O15Sr5Ti4Zr in R-3m, no. 166 was studied in HSE06 hybrid DFT, where its volume equals 12.3 Å^3/atom.

The H_i defect in AlCdCuTe3 in Cm, no. 8 was studied in r2SCAN+rVV10 with HSE06 band edges, where its transition level ε(+1/-1) measured from the VBM equals 0.41 eV and its transition level ε(+1/-1) measured down from the CBM equals 1.10 eV.

Within DFT-LDA, AuRh in P4/mmm, no. 123 is found to have a magnetic moment per atom of 0.00 μB/atom.

The (110) surface of LiI in Fm-3m (6.3 Å film) was studied in evGW0@r2SCAN, where its calculated bandgap equals 6.17 eV. In the lab, bulk LiI (NaCl structure, Fm-3m) shows a band gap of 6.1 eV.

The F_Se defect in As4CdIn4Se in R3m, no. 160 (in the growth that favours it most) was studied in r2SCAN+rVV10 with HSE06 band edges (remark: further charges may be stable), where its formation energy for EF in the middle of the band gap equals 0.86 eV.

WCo in P63/mmc was studied in r2SCAN meta-GGA, where its largest spin magnetic moment in an atom-centered sphere equals 0.73 μ_B and its energy difference E_non-AM − EAM between the most stable non-altermagnetic and altermagnetic orders equals -1.6 meV per magnetic atom.

Within r2SCAN+rVV10, glassy Al0.61Si0.16P0.12B0.11O1.7 (remark: a learned potential made the glass) is found to have a density of 2.778 g/cc, a tensile modulus of 99.985 GPa, an average cation CN of 4.240, an average bond distance of 1.711 Å and an energy of formation ΔEf of -2.979 eV per atom.

Within HSE06 hybrid DFT, the (10-1) facet of Ba2InLaSe4 in P2/m, no. 10 (outermost layer half a plane of BaIn, subsurface Se, from the bulk band edges) is found to have a CBM depth below vacuum of 3.07 eV.